Computed values

r2SCAN gives NiMgAs in P4/nmm, No. 129 an energy above the hull (EAH) of 10 meV/atom, a cohesive energy Ec of 3.59 eV atom⁻¹, a D(EF) of 0.51 per eV per atom, an unrenormalised electronic heat capacity coefficient of 3.60 mJ/(mol K²) and a mass per unit volume of 5.68 g/cc.

r2SCAN+rVV10 gives Ag4BrCl6 in Cm, No. 8 an energy above the hull (EAH) of 80 meV/atom, a cohesive energy Ec of 2.50 eV atom⁻¹, a D(EF) of 0.60 per eV per atom, an unrenormalised electronic heat capacity coefficient of 15.4 mJ/(mol K²) and a mass per unit volume of 4.34 g/cc.

r2SCAN gives Pt6Ni5Nb in Cmmm, No. 65 an energy above the hull (EAH) of 13 meV/atom, a cohesive energy Ec of 5.62 eV atom⁻¹, a D(EF) of 0.80 per eV per atom, an unrenormalised electronic heat capacity coefficient of 22.8 mJ/(mol K²), a mass per unit volume of 15.83 g/cc and an E_form (SOC) of -0.292 eV atom⁻¹.

r2SCAN gives Zr4Ni3Rh in Pmm2 an energy above the hull (EAH) of 11 meV/atom, a cohesive energy Ec of 5.82 eV atom⁻¹, a D(EF) of 0.68 per eV per atom, an unrenormalised electronic heat capacity coefficient of 12.80 mJ/(mol K²) and a mass per unit volume of 7.87 g/cc.

r2SCAN+U gives K2TaWO6 in Fm-3m an energy above the hull (EAH) of 21 meV/atom, a D(EF) of 0.13 per eV per atom, an unrenormalised electronic heat capacity coefficient of 3.2 mJ/(mol K²), a mass per unit volume of 7.20 g/cc and a N(EF) with SOC of 0.16 per eV per atom.

r2SCAN gives Pt12Co5Fe in Cmmm, No. 65 an energy above the hull (EAH) of 0.0 meV/atom, a cohesive energy Ec of 5.55 eV atom⁻¹, a D(EF) of 0.53 per eV per atom, an unrenormalised electronic heat capacity coefficient of 22.3 mJ/(mol K²), a mass per unit volume of 17.61 g/cc and an E_form (SOC) of -0.170 eV atom⁻¹.

r2SCAN+rVV10 predicts that SnSb11 in P3m1, No. 156 has an energy above the hull (EAH) of 6 meV/atom, a cohesive energy Ec of 2.85 eV atom⁻¹, a D(EF) of 0.25 per eV per atom, an unrenormalised electronic heat capacity coefficient of 7.1 mJ/(mol K²), a mass per unit volume of 6.63 g/cc and an E_form (SOC) of 0.005 eV atom⁻¹.

r2SCAN predicts that IrTa in P21/m, No. 11 has an energy above the hull (EAH) of 1 meV/atom, a cohesive energy Ec of 8.19 eV atom⁻¹, a D(EF) of 0.57 per eV per atom, an unrenormalised electronic heat capacity coefficient of 2.66 mJ/(mol K²), a mass per unit volume of 19.29 g/cc and an E_form (SOC) of -0.660 eV atom⁻¹.

r2SCAN+rVV10 gives Bi2CdBaKCs in Pmc21, No. 26 an energy above the hull (EAH) of 28 meV/atom, a cohesive energy Ec of 2.40 eV atom⁻¹, a D(EF) of 0.008 per eV per atom, an unrenormalised electronic heat capacity coefficient of 0.114 mJ/(mol K²), a mass per unit volume of 5.73 g/cc and an E_form (SOC) of -0.672 eV atom⁻¹.

r2SCAN gives Nb6NiAl2 in P-62m an energy above the hull (EAH) of 97 meV/atom, a cohesive energy Ec of 5.79 eV atom⁻¹, a D(EF) of 0.70 per eV per atom, an unrenormalised electronic heat capacity coefficient of 14.76 mJ/(mol K²) and a mass per unit volume of 7.29 g/cc.

r2SCAN gives V6IrAu in Pm-3 an energy above the hull (EAH) of 28 meV/atom, a cohesive energy Ec of 5.14 eV atom⁻¹, a D(EF) of 1.07 per eV per atom, an unrenormalised electronic heat capacity coefficient of 20.24 mJ/(mol K²), a mass per unit volume of 10.42 g/cc and an E_form (SOC) of -0.339 eV atom⁻¹.

r2SCAN gives Nb3MgCa4N8 in R-3m, No. 166 an energy above the hull (EAH) of 49 meV/atom, a cohesive energy Ec of 5.57 eV atom⁻¹, a D(EF) of 0.15 per eV per atom, an unrenormalised electronic heat capacity coefficient of 5.6 mJ/(mol K²) and a mass per unit volume of 4.91 g/cc.

r2SCAN gives Cu5P in Cmmm, No. 65 an energy above the hull (EAH) of 64 meV/atom, a cohesive energy Ec of 3.81 eV atom⁻¹, a D(EF) of 0.31 per eV per atom, an unrenormalised electronic heat capacity coefficient of 4.32 mJ/(mol K²) and a mass per unit volume of 8.29 g/cc.

r2SCAN predicts that PtCuZn3Sn2 in P63/mmc has an energy above the hull (EAH) of 49 meV/atom, a cohesive energy Ec of 3.16 eV atom⁻¹, a D(EF) of 0.25 per eV per atom, an unrenormalised electronic heat capacity coefficient of 4.13 mJ/(mol K²), a mass per unit volume of 9.34 g/cc and an E_form (SOC) of -0.224 eV atom⁻¹.

r2SCAN predicts that alpha-cerium disulfide (CeS2) has an energy above the hull (EAH) of 8 meV/atom, a cohesive energy Ec of 5.35 eV atom⁻¹, a D(EF) of 0.03 per eV per atom, an unrenormalised electronic heat capacity coefficient of 0.21 mJ/(mol K²) and a mass per unit volume of 5.02 g/cc. In experiments on CeS2 (orthorhombic, Pnma), the density is 4.9 g/cm³. In experiments on CeS2 (phase not stated), the cohesive energy is 5.5687 eV per atom.

r2SCAN predicts that Cu2Mg2SrGe2 in R-3m, No. 166 has an energy above the hull (EAH) of 16 meV/atom, a cohesive energy Ec of 3.35 eV atom⁻¹, a D(EF) of 0.22 per eV per atom, an unrenormalised electronic heat capacity coefficient of 3.64 mJ/(mol K²) and a mass per unit volume of 4.95 g/cc.